{"formula": "Cr2WTiN2 (110) surface", "sg": "P4mm", "case": "t_film = 4.1 Å", "xc": "PBEsol+DMFT", "electronic heat capacity coefficient [mJ/(mol K²)]": 12.906}
{"formula": "Sn2AuAgBa", "sg": "I-4m2", "xc": "r2SCAN meta-GGA", "convex hull distance ΔE_hull [meV per atom]": 16, "cohesive energy (E_coh) [eV atom⁻¹]": 3.49, "DOS at EF [per eV per atom]": 0.35, "γ_band [mJ/(mol K²)]": 4.10, "theoretical density [g/cc]": 8.42, "spin-orbit-corrected formation energy per atom [eV atom⁻¹]": -0.527}
{"formula": "amorphous Ge38S62", "xc": "r2SCAN+rVV10", "remark": "a learned potential made the glass", "vibrational entropy at 300 K [k_B per atom]": 3.74, "zero point energy EZP [meV per atom]": 40.9}
{"formula": "RuCu5", "sg": "Pm", "xc": "PBEsol+DMFT", "electronic heat capacity coefficient [mJ/(mol K²)]": 8.148}
{"formula": "RuTeS", "sg": "P213", "xc": "r2SCAN+rVV10, harmonic", "ratio of the frequencies just above and just below the lowest phonon gap in r2SCAN (1 for a gapless spectrum)": 1.09, "zero-point energy EZP from r2SCAN phonons [meV per atom]": 42.2, "r²SCAN-calculated S_vib at 298 K [J/(mol K)]": 77.7}
{"formula": "W7Mo", "sg": "Im-3m", "xc": "r2SCAN meta-GGA", "entropy of lattice vibrations at 50 K [J/(mol K)]": 15.2, "entropy of lattice vibrations at 100 K [J/(mol K)]": 74.4, "entropy of lattice vibrations at 200 K [J/(mol K)]": 181.6, "entropy of lattice vibrations at 298 K [J/(mol K)]": 254.4, "entropy of lattice vibrations at 600 K [J/(mol K)]": 389.6, "entropy of lattice vibrations at 1000 K [J/(mol K)]": 491.2}
{"formula": "BiSn6In12", "sg": "R-3m", "xc": "r2SCAN meta-GGA", "cohesive energy (E_coh) [eV atom⁻¹]": 2.59, "DOS at EF [per eV per atom]": 0.42, "γ_band [mJ/(mol K²)]": 19.0, "theoretical density [g/cc]": 6.92, "spin-orbit-corrected formation energy per atom [eV atom⁻¹]": 0.074}
{"formula": "amorphous Hf56Y34Ta10 oxide", "xc": "r2SCAN+rVV10", "remark": "a learned potential made the glass", "vibrational entropy at 300 K [k_B per atom]": 2.51, "zero point energy EZP [meV per atom]": 65.3}
{"formula": "TiGe", "sg": "Cmmm", "xc": "PBEsol+DMFT", "electronic heat capacity coefficient [mJ/(mol K²)]": 2.890}
{"formula": "NiIrSrSb2", "sg": "P4/nmm", "xc": "PBEsol+DMFT", "electronic heat capacity coefficient [mJ/(mol K²)]": 7.250}
{"formula": "amorphous Si58Y37Al5 oxynitride with 44% N", "xc": "r2SCAN+rVV10", "remark": "a learned potential made the glass", "vibrational entropy at 300 K [k_B per atom]": 1.85, "zero point energy EZP [meV per atom]": 90.6}
{"formula": "orthorhombic nickel monogermanide (NiGe)", "xc": "PBEsol+DMFT", "electronic heat capacity coefficient [mJ/(mol K²)]": 1.380}
{"formula": "TiMg4Sc5", "sg": "P4/mmm", "xc": "r2SCAN meta-GGA", "convex hull distance ΔE_hull [meV per atom]": 38, "cohesive energy (E_coh) [eV atom⁻¹]": 3.16, "DOS at EF [per eV per atom]": 0.78, "γ_band [mJ/(mol K²)]": 18.5, "theoretical density [g/cc]": 2.69}
{"formula": "Ho2Sc2BCl5", "sg": "C2/m", "xc": "r2SCAN meta-GGA", "convex hull distance ΔE_hull [meV per atom]": 6, "DOS at EF [per eV per atom]": 0.36, "γ_band [mJ/(mol K²)]": 8.4, "theoretical density [g/cc]": 4.44}
{"formula": "CoGa2", "sg": "P4/mmm", "xc": "PBEsol+DMFT", "electronic heat capacity coefficient [mJ/(mol K²)]": 4.704}
{"formula": "Ag2Hf", "sg": "I4/mmm", "xc": "r2SCAN meta-GGA", "convex hull distance ΔE_hull [meV per atom]": 87, "cohesive energy (E_coh) [eV atom⁻¹]": 4.02, "DOS at EF [per eV per atom]": 0.30, "γ_band [mJ/(mol K²)]": 2.10, "theoretical density [g/cc]": 11.85, "spin-orbit-corrected formation energy per atom [eV atom⁻¹]": 0.012}